Simulation summary

Crystal	Space group	Method	Result
Fe7OsPt8	I4/mmm	r²SCAN	shear modulus 96 GPa; Young's modulus 252 GPa
FeIr5	Amm2	r²SCAN	shear modulus 147 GPa; Young's modulus 384 GPa; Poisson ratio 0.31; density 20.2 g/cm³; hydrostatic bulk modulus 330 GPa; universal anisotropy index 0.30